Computed values

With PBEsol, we obtain for tetragonal Sn$_{5}$SSe$_{4}$ [I4/m] a conventional cell volume of 514.0 Å³ and a number of atoms in the cell of 20. With PBEsol, we obtain for rhombohedral LuAlH$_{6}$ [R$\bar{3}$m] a unit cell volume (hexagonal axes) of 187.0 Å³ and a number of atoms in the cell of 24. With rVV10, we obtain for orthorhombic C$_{10}$H$_{4}$F$_{2}$O$_{2}$Te [Pnma] a unit cell volume (76 atoms) of 914.8 Å³. Calculations on trigonal Cu$_{3}$O [P$\bar{3}$1m] with PBEsol yield a cell volume of 84.48 Å³, a number of atoms in the cell of 8 and a volume per atom of 10.56 Å³.